crystal, symmetry, theory, remark, result
Ce2AuO4, I4/mmm, GGA-PBEsol, -, unit cell volume (Z = 2) 198.1 Å³
Ga2Al3Sb5, I-4m2, r²SCAN, -, unit cell volume 584.4 Å³; number of formula units Z 2
Pd2AuAgSn4, P-3m1, HSE, -, unit cell volume (8 atoms) 171.2 Å³
PbAt2, R-3m, rev-vdW-DF2, -, "unit cell volume (hexagonal axes, Z = 6) 806.6 Å³"
GeBi2Sb2Te7, P-3m1, LDA, -, unit cell volume (Z = 1) 363.1 Å³
ordered Hf0.75Zr0.25N, Pm-3m, GGA-PBEsol, -, unit cell volume (8 atoms) 91.99 Å³
B2 TiBe, -, GGA-PBEsol, -, unit cell volume (Z = 1) 24.54 Å³
ScAl3Ir2CoNi, Cm, SevenNet-0 (machine-learned potential), doubtful, unit cell volume 220.0 Å³; number of atoms in the cell 16
NaOsO3, Pnma, MACE-MPA-0 (machine-learned potential), -, unit cell volume 222.1 Å³; number of atoms in the cell 20
monoclinic tungsten(IV) oxide, P21/c, r2SCAN+U, -, unit cell volume (12 atoms) 135.5 Å³
ordered Hf0.5Ti0.5NiSi, R3m, TM, -, unit cell volume (hexagonal axes) 267.1 Å³; number of atoms in the cell 18
Pb2Te5, C2/m, r²SCAN, -, unit cell volume 538.2 Å³; number of formula units Z 2; volume per atom 38.45 Å³
Au6AgPd, Cmmm, r²SCAN, -, unit cell volume 273.9 Å³; number of atoms in the cell 16
Bi2GeO5, Cmc21, r²SCAN, -, unit cell volume (Z = 4) 469.1 Å³; volume per atom 14.66 Å³
Ni4PdAl3, P4/mmm, GGA-PBEsol, -, unit cell volume 95.51 Å³; number of formula units Z 1; volume per atom 11.94 Å³
LaO2, Pa-3, GGA-PBE, -, unit cell volume 202.1 Å³; number of atoms in the cell 12